DFT results

compound & space group & method & energy above hull (E$_{hull}$) [meV/atom] & energy of cohesion [eV/atom] & total density of states (TDOS) at E$_{F}$ [per eV per atom] & bare linear specific-heat coefficient γ$_{b}$ [mJ/(mol K²)] & crystallographic density D$_{x}$ [g/cm^3] & formation energy with SOC [eV/atom] \\
\hline
trigonal Pd$_{2}$Ag$_{3}$Au & P$\bar{3}$m1, no. 164 & r2SCAN & 19 & 3.46 & 0.38 & 5.40 & 12.36 & -0.087 \\